Simulation summary

r2SCAN run on orthorhombic Sc2GaN3 (Immm, #71) finished: calculated smallest direct gap = 2.102 eV
HSE06@PBE run on trigonal ordered Ga0.5Al0.5N (P3m1, #156), ε_biax = +1.2% in the (0001) plane finished: calculated smallest direct gap = 3.541 eV
PBEsol run on hcp Cd, +1.6% strain along [0001], no Poisson relaxation finished: lowest optical phonon at the zone centre (negative if imaginary) = 34.83 cm⁻¹, resistivity from phonons at 300 K (in the basal plane) = 11.38 μΩ cm, resistivity from phonons at 300 K (along c) = 18.26 μΩ cm, electron-phonon coupling constant λ = 0.795, electrons' mean free path at 300 K = 9.691 nm; vs observed: unstrained Cd (P63/mmc): resistivity = 6.8 μΩ cm (in the basal plane, 298 K); unstrained Cd (hcp, P63/mmc): electron–phonon coupling constant = 0.38; unstrained Cd (hexagonal, P63/mmc): resistivity = 7.79 μΩ cm (single crystal, along c, 273 K)
r²SCAN+U run on monoclinic NiRhO(PO4) (C2/c, #15) finished: density = 5.16 g/cm³